| compound | symmetry | functional | cell volume V [Å³] | number of formula units Z |
|---|---|---|---|---|
| orthorhombic Co3Tl2Se4 | Ibam | DFT-r2SCAN | 870.8 | 4 |